According to r2SCAN+U, Br6 Cs1 Li2 U1 in C2/c has a ⟨q<sub>Bader</sub>⟩(Cs) of 0.87 e, a ⟨q<sub>Bader</sub>⟩(Li) of 0.90 e, a ⟨q<sub>Bader</sub>⟩(U) of 2.04 e and a ⟨q<sub>Bader</sub>⟩(Br) of -0.79 e.
According to r2SCAN meta-GGA, Au1 Ba2 Ga4 Pd3 in P-4m2 has a ⟨q<sub>Bader</sub>⟩(Ba) of 1.27 e, a ⟨q<sub>Bader</sub>⟩(Pd) of -0.84 e, a ⟨q<sub>Bader</sub>⟩(Au) of -0.90 e and a ⟨q<sub>Bader</sub>⟩(Ga) of 0.22 e.
At the r2SCAN meta-GGA level, Ir3 La2 Sb4 in Pnma shows a ⟨q<sub>Bader</sub>⟩(La) of 1.59 e, a ⟨q<sub>Bader</sub>⟩(Ir) of -1.19 e and a ⟨q<sub>Bader</sub>⟩(Sb) of 0.10 e.
At the r2SCAN+rVV10 level, Mn1 Rb6 Te4 in P6<sub>3</sub>mc shows a ⟨q<sub>Bader</sub>⟩(Rb) of 0.76 e, a ⟨q<sub>Bader</sub>⟩(Mn) of 0.92 e and a ⟨q<sub>Bader</sub>⟩(Te) of -1.38 e.
According to r2SCAN meta-GGA, CaBe2Ge2-type YIr<sub>2</sub>Si<sub>2</sub> has a ⟨q<sub>Bader</sub>⟩(Y) of 1.82 e, a ⟨q<sub>Bader</sub>⟩(Ir) of -2.04 e and a ⟨q<sub>Bader</sub>⟩(Si) of 1.13 e.
According to r2SCAN meta-GGA, SrPdAs2 in Cmcm has a ⟨q<sub>Bader</sub>⟩(Sr) of 1.45 e, a ⟨q<sub>Bader</sub>⟩(Pd) of -0.40 e and a ⟨q<sub>Bader</sub>⟩(As) of -0.52 e.
According to r2SCAN meta-GGA, Ca1 Si1 in Cmcm has a ⟨q<sub>Bader</sub>⟩(Ca) of 1.33 e and a ⟨q<sub>Bader</sub>⟩(Si) of -1.33 e.
At the r2SCAN meta-GGA level, ordered Hg<sub>0.25</sub>Cd<sub>0.75</sub>F<sub>2</sub> in Pm-3m shows a ⟨q<sub>Bader</sub>⟩(Hg) of 1.37 e, a ⟨q<sub>Bader</sub>⟩(Cd) of 1.54 e and a ⟨q<sub>Bader</sub>⟩(F) of -0.75 e.